DFT results

AsGeRhTc (space group P21/m); r2SCAN meta-GGA; formation energy per atom -0.37 eV per atom
F3FrMn (space group P63/mmc); r2SCAN+U; calculated electronic band gap 4.31 eV
D022 Ga3Ta; DFT (PBE); density of states within about 0.2 eV of the Fermi energy 0.218 states/eV per atom; avg. Fermi velocity vF 3.726 10⁵ m/s
L12 Pt3Sn (space group Pm-3m); r2SCAN+SOC; density of states within about 0.2 eV of the Fermi energy 0.291 states/eV per atom; avg. Fermi velocity vF 2.679 10⁵ m/s
N3PW (space group P31m); r2SCAN meta-GGA (remark: the magnetic order is undecided); largest atom-resolved magnetic moment 1.23 μB; saturation magnetization 0.13 T; magnitude of the spin polarisation P at the Fermi energy 70 %; E(lowest non-FM order) − E(FM) -15 meV per magnetic atom
TaTiW2 (space group Pmmm); PET-OMAD-S (machine-learned potential); formation energy per atom -0.02 eV per atom
CuP5Sn3Zn (space group C2); r2SCAN+rVV10; cell volume per atom 22.4 Å^3/atom
K2MgF4 (space group I4/mmm); r2SCAN meta-GGA (remark: without LO-TO splitting); ω_max(Γ) 505 1/cm